- BiSb₃S₆ (space group P2₁/m), neutral bismuth vacancy, Bi-rich: r²SCAN+rVV10 formation energy before geometry optimization 4.08 eV
- α-quartz-type GaAsO4 (space group P3121): r2SCAN modulus of rigidity (G) 22.9 GPa, Young modulus 57.2 GPa, Poisson's coefficient ν 0.25, mass per unit volume 4.20 g/cm^3, bulk modulus of elasticity 36.4 GPa, AU 0.53; vs experiment: density 4.2 g/cm³ (hexagonal, calculated from X-ray cell)
- CdZnTe₂(112) [P4̄m2] [zincblende (110)] grown on AlSb(110) [F4̄3m]: r²SCAN+rVV10 ideal work of adhesion 1.14 J/m^2, shortest interfacial contact distance 2.61 Å, interfacial dipole -0.10 eV
- ScZrNi₂ (space group Amm2): r2SCAN N(E) within ~0.2 eV of EF 0.670 states/eV per atom, ⟨vF⟩ 3.419 10⁵ m/s, directionally averaged bare plasma frequency 3.851 eV, ρ × λ (directional average) 13.53 10⁻¹⁶ Ω m²